Calculated properties

vdW-DF2 predicts that CsOsBr6 (R-3m, no. 166) (remark: another spin order may be lower) has a total magnetic moment of 3.00 μB/formula unit.